crystal  space group  functional  remark  total moment μ_tot [μB per formula unit]
FeCoTe3O8  C2  DFT (r2SCAN)  -  0.00
hexagonal InSe2V  P-6m2  r2SCAN+rVV10  -  0.00
orthorhombic C4Cr3V  Pmmm  PBE+rVV10L  another spin order may be lower  3.36
triclinic AlF6Mn  P-1  r2SCAN+U  the magnetic order is undecided  4.0
tetragonal Ba2O6RuTi  P4/mmm  hybrid DFT (HSE06)  another spin order may be lower  1.02
cubic Ba4MnO12Sb3  Im-3m  r2SCAN+U  -  0.00
trigonal Ir2Pt  P-3m1  DFT (r2SCAN)  -  0.00
cubic H6Pb2Ru  Fm-3m  r2SCAN+rVV10  -  0.00
orthorhombic Al5Fe4Ga  Pmmm  DFT (r2SCAN)  -  0.00
orthorhombic CaGa2Sr3  Immm  DFT (r2SCAN)  -  0.26
rhombohedral Ge7Sn24Te32W  R3m  r2SCAN+rVV10  -  3.95
monoclinic La2O9SiTi2  C2/m  DFT (r2SCAN)  -  0.00
monoclinic B4C  Cm  DFT (r2SCAN)  -  0.00
monoclinic AgF5OW  C2/c  DFT (r2SCAN)  -  0.00
Ta4CrC5  R-3m  WC  another spin order may be lower  1.80
orthorhombic NbS8Ta3  Imm2  vdW-DF-cx  -  0.00